According to rev-vdW-DF2, trigonal SrCl2 [P-3m1, #164] has a relative energy vs. the P63/mmc polymorph of -51.81 meV per atom.